First-principles data

Calculations on O$_6$Pb$_2$Pt in Pnnm with r²SCAN yield a cell volume V of 249.7 Å³ and a number of atoms in the cell of 18.
With PBEsol, we obtain for La3Cd2Sn4 in C2/m a volume of the unit cell of 499.4 Å³, a number of formula units Z of 2 and a volume per atom of 27.74 Å³.
With HSE06, we obtain for LaSbSn$_2$ in P4/mmm a cell volume of 110.1 Å³ and a number of atoms in the cell of 4.
With r²SCAN, we obtain for Ge$_5$Nb in P$\bar{1}$ a unit cell volume (Z = 12) of 1430 Å³.
With r²SCAN, we obtain for V2GaC in P63/mmc a cell volume of 94.24 Å³ and a number of atoms in the cell of 8.
Calculations on S$_8$TeTl$_2$ in P$\bar{1}$ with r²SCAN+rVV10 yield a volume of the unit cell (Z = 1) of 311.2 Å³.
With LDA, we obtain for TiS in P63/mmc a unit cell volume of 55.92 Å³ and a number of formula units Z of 2.
With PBE, we obtain for O$_5$TaV in I4mm a volume of the unit cell (14 atoms) of 244.0 Å³.
With rigid-ion Morse (force field), we obtain for TiGeO4 in P21/c a unit cell volume (12 atoms) of 119.1 Å³ and a volume per atom of 9.922 Å³.
Calculations on AlAu$_6$F$_{12}$Ga in R$\bar{3}$m with MACE-MPA-0 (machine-learned potential) yield a volume of the conventional unit cell (hexagonal axes) of 916.2 Å³ and a number of formula units Z of 3.
Calculations on Al$_2$AuCuSe$_4$ in I$\bar{4}$ with rev-vdW-DF2 yield a volume of the unit cell (16 atoms) of 374.7 Å³.
With r²SCAN, we obtain for AuFe$_2$Ni$_4$Pd in P4/mmm a conventional cell volume of 99.17 Å³, a number of formula units Z of 1 and a volume per atom of 12.40 Å³.
With HSE06, we obtain for Rb4K8SbAsBi2 in Imm2 a unit cell volume of 1460 Å³ and a number of formula units Z of 2.
Calculations on AlB$_5$P$_6$ in P$\bar{6}$m2 with PBE+D3(BJ) yield a cell volume (12 atoms) of 202.5 Å³.
With r²SCAN, we obtain for Ca4Ni7In6 in Im-3m a volume of the conventional unit cell (Z = 2) of 642.3 Å³.
Calculations on N$_2$ScTi in R$\bar{3}$m with r²SCAN yield a conventional cell volume (hexagonal axes) of 123.6 Å³ and a number of atoms in the cell of 12.
Calculations on AlGaP$_2$ in P$\bar{4}$m2 with PBE yield a unit cell volume of 83.46 Å³ and a number of formula units Z of 1.
Calculations on NiPt$_3$Ta$_8$ in P422 with PET-OMat-S (machine-learned potential) yield a volume of the unit cell of 206.9 Å³ and a number of formula units Z of 1.
With HSE06, we obtain for CaSrBaSeO6 in F-43m, No. 216 a unit-cell volume (Z = 4) of 532.3 Å³.
With GFN1-xTB (tight binding), we obtain for silicon carbide (SiC) in P$\bar{6}$m2 a cell volume V (Z = 2) of 63.90 Å³.
Calculations on Cu$_6$LuSe$_8$ in Fm$\bar{3}$m with HSE06 yield a volume of the unit cell of 1582 Å³, a number of formula units Z of 4 and a volume per atom of 26.37 Å³.
Calculations on Mg3CdO4 in Pmm2 with MACE-MPA-0 (machine-learned potential) yield a unit cell volume (8 atoms) of 100.6 Å³ and a volume per atom of 12.57 Å³.
Calculations on CSe in P2$_1$3 with r²SCAN+D3(BJ) (remark: doubtful: two programs disagree under rev-vdW-DF2) yield a unit cell volume (8 atoms) of 234.5 Å³.
Calculations on Cu$_2$GeHgTe$_4$ in Aem2 with r²SCAN yield a unit cell volume of 926.6 Å³ and a number of atoms in the cell of 32.